Calculated properties

At the r²SCAN+rVV10 level, TlCuOsBr6 (P312, trigonal) shows a μ0M of 0.087 T and a DOS spin polarization at EF of -100 %.

At the SG4 level, GaAl5N5As (R3, rhombohedral) shows a lowest zone-center optical phonon frequency (negative if imaginary) of 134.6 1/cm.

At the HSE06 level, α-Sn (-1% biaxial strain in the (110) plane) shows a mean density of states in a window of roughly ±0.2 eV centred on EF of 0.010 states/eV per atom, a total energy per atom referenced to zero strain of 2.078 meV atom⁻¹ and a mean in-plane normal stress in the tension-positive convention of -0.964 GPa.

According to r²SCAN, ZnCd5Se3Te3 (Pm, monoclinic) has an electron band mass of 0.09 m₀.

At the r²SCAN level, CaHfV2O8 (I-4m2, tetragonal) shows a √⟨u²⟩ per Cartesian component for Ca at 298 K of 0.074 Å, a √⟨u²⟩ per Cartesian component for Hf at 298 K of 0.066 Å, a √⟨u²⟩ per Cartesian component for V at 298 K of 0.066 Å and a √⟨u²⟩ per Cartesian component for O at 298 K of 0.095 Å.

At the r²SCAN level, Pd4Pt4Si (Cm, monoclinic) (remark: doubtful: the cell and its end members may not have kept one structure) shows a ΔE_mix vs. I4/mmm Pd8Si and I4/mmm Pt8Si of -19.13 meV atom⁻¹.

At the r²SCAN level, the (120) surface of ScTi4C4O (P42/m) shows a surface energy σ of 1.63 J m-2.

According to r²SCAN+rVV10, Sr2Pd3InSb4 (P-4m2, tetragonal) has an average interband dielectric loss factor ε″ over the 800–2500 nm band of 18.

At the r²SCAN level, M-YTaO4 (C2/c, monoclinic) (at 300 K) shows an ω at 50% κph accumulation (100 nm grains) of 91 1/cm and an ω at 90% κph accumulation (100 nm grains) of 371 1/cm.

At the r²SCAN level, suolunite (Ca2Si2O5(OH)2·H2O) shows a bulk elastic modulus of 65 GPa.

According to r²SCAN+rVV10, RbAlP2Se7 (C2, monoclinic) has a computed E_gap of 1.84 eV.

At the r²SCAN+rVV10 level, Fm-3m NbN(100) on P63/mmc Ru(10-10) shows a work of separation of 3.79 J m-2, a minimum distance across the interface d_min of 2.24 Å and a contact potential difference Φ(film) − Φ(substrate) of -1.74 eV.

At the r²SCAN level, Ba2Sr2MnFeTaWO12 (P-4, tetragonal) shows a volumetric mass density of 7.07 g/cm³, an energy relative to competing phases of 23 meV atom⁻¹ and a cohesive energy (E_coh) of 6.12 eV atom⁻¹.

According to r²SCAN, Ca4TbO(BO3)3 (Cm, monoclinic) has a me* (DOS) of 0.68 m₀, an effective conduction band density of states (300 K) of 1.4e+19 cm^-3, an energy offset of the second conduction band from the first of 0.69 eV, a hole mass of 3.7 m₀, a mdh* of 4.2 m₀ and an effective density of states for holes at T = 300 K of 2.2e+20 cm^-3.

At the r²SCAN level, Y2ScAu (Imm2, orthorhombic) shows an interband ε2 at 3 eV of 8.0 and an interband ε2 at 5 eV of 5.0.

According to HSE06, the (100) surface of HgCd7Te8 (F-43m) (ending in half a plane of Cd over 4 Te, from the bulk band edges) has a surface electron affinity (EA) of 4.17 eV.

At the r²SCAN+rVV10 level, Fr2CrS2 (Ibam, orthorhombic) shows an average partial charge on francium by Bader partitioning of 0.77 e, an average partial charge on chromium by Bader partitioning of 1.12 e and an average partial charge on sulfur by Bader partitioning of -1.33 e.

At the r²SCAN level, Cu3AlTe4 (I-42m, tetragonal) (+2% uniaxial strain along [001], other dimensions held) shows an average distance from each atom to its closest neighbor of 2.577 Å, a d_min(Te–first shell) of 2.564 Å and a longest Te–neighbour distance in the first coordination sphere of 2.648 Å.

According to r²SCAN, Sr2PtAl7 (P-4m2) has a bulk elastic modulus of 68 GPa.

According to r²SCAN+U, CuIr2O6 (P42/mnm, tetragonal) has a net magnetization of 0.00 μ_B/atom.

At the r²SCAN with HSE06 band edges level, ZrAg/aluminum nitride (0001) (remark: this method failed its lab check) shows a barrier height ΦBn of 2.51 eV and a barrier height ΦBp of 3.10 eV.

According to r²SCAN+rVV10, Pnma YF3(010) on P42/mnm RuO2(100) (remark: an idealized interface; this method failed its lab check) has a frozen-ion inverse interfacial capacitance of 1.8 m²/F and a ΔEOT in the optical (ion-clamped) limit of 0.6 Å.

According to r²SCAN, Sc2Pd5Ge (Pbam, orthorhombic) has an interband ε2 at 0.5 eV of 64, an interband ε2 at 0.75 eV of 34, an interband ε2 at 1 eV of 21, an interband ε2 at 1.25 eV of 19, an interband ε2 at 1.5 eV of 22 and an interband ε2 at 2 eV of 21.

At the r²SCAN level, amorphous Fe68Si16Zr16 (remark: a learned potential made the glass; this method failed its lab check) shows a phonon thermal conductivity at 300 K of 0.72 W m⁻¹ K⁻¹.